mBJ predicts that monoclinic C8H19AlCl2N2 (space group P21) has a conduction-band effective mass of 1.86 mₑ.

r2SCAN+U gives Sr3CaNi2W2O12 (space group P1) a conduction-band effective mass of 4.40 mₑ.

r2SCAN+rVV10 gives monoclinic C14H10N2O5Zn (space group P2/c) a conduction-band effective mass of 3.10 mₑ.

rVV10 gives monoclinic C5H8NO3PS (space group P21/c) (at 4.5 GPa) (remark: doubtful) a conduction-band effective mass of 5.86 mₑ.

r2SCAN+rVV10 gives LiAlH4 (space group I41/a) a conduction-band effective mass of 0.55 mₑ.

r2SCAN+rVV10 predicts that triclinic C22H20N4O6 (space group P-1) has a conduction-band effective mass of 3.30 mₑ.

PBEsol gives monoclinic GaYAg2GeO6 (space group C2) (at 1.5 GPa) a conduction-band effective mass of 0.48 mₑ.

r2SCAN+rVV10 predicts that orthorhombic Zn2TeO3Br2 (space group Pccn) has a conduction-band effective mass of 5.20 mₑ.

r²SCAN gives Sr2YOsO6 (space group P21/c) a conduction-band effective mass of 0.95 mₑ.

HSE06 predicts that rhombohedral PbIn2Cl6 (space group R3) has a conduction-band effective mass of 1.26 mₑ.

r2SCAN+D3(BJ) predicts that H4CuO2Cl2 (space group Pmna) (at 7.5 GPa) (remark: doubtful) has a conduction-band effective mass of 1.73 mₑ.

r²SCAN gives orthorhombic Al2GaIn2N5 (space group Imm2) a conduction-band effective mass of 0.18 mₑ.

r2SCAN+rVV10 gives trigonal K2Rb3CsSb2 (space group P3m1) a conduction-band effective mass of 0.19 mₑ.

LDA gives trigonal CdLiCsS2 (space group P3m1) a conduction-band effective mass of 0.21 mₑ.

r2SCAN+rVV10 predicts that trigonal Ga2Mg2S5 (space group P-3m1) has a conduction-band effective mass of 0.25 mₑ.

r²SCAN gives rhombohedral ZrAl2BaO6 (space group R32) (at 3 GPa) a conduction-band effective mass of 1.54 mₑ.